DFT results

Q: What does Boltzmann transport at a constant relaxation time (r²SCAN's bands fitted to HSE06's, with spin-orbit coupling) give for Li₂MgH₄ (Cmmm, No. 65) (temperature: 600, bands: hse06, doping: 21)?
A: The Seebeck coefficient with 10²¹ holes per cm³ at 600 K from the bands alone is 202 μV/K, the conductivity mass with 10²¹ holes per cm³ at 600 K is 1.35 mₑ, the complexity factor with 10²¹ holes per cm³ at 600 K is 6.9, the peak power factor with holes at 600 K for 10 fs is 85.5 μW/(cm K²), the peak power factor with holes at 600 K for 10 fs along the best axis is 105.9 μW/(cm K²) and the ratio of the best axis's peak power factor with holes at 600 K to the worst axis's at that doping is 1.5.

Q: What does Boltzmann transport at a constant relaxation time (r²SCAN's bands fitted to HSE06's, with spin-orbit coupling) give for CuNbN₂ (R-3m, No. 166) (temperature: 600, bands: hse06, doping: 21)?
A: The Seebeck coefficient with 10²¹ holes per cm³ at 600 K from the bands alone is 142 μV/K, the conductivity mass with 10²¹ holes per cm³ at 600 K is 0.64 mₑ, the complexity factor with 10²¹ holes per cm³ at 600 K is 9.3, the peak power factor with holes at 600 K for 10 fs is 88.5 μW/(cm K²), the peak power factor with holes at 600 K for 10 fs along the best axis is 104.8 μW/(cm K²) and the ratio of the best axis's peak power factor with holes at 600 K to the worst axis's at that doping is 1.3.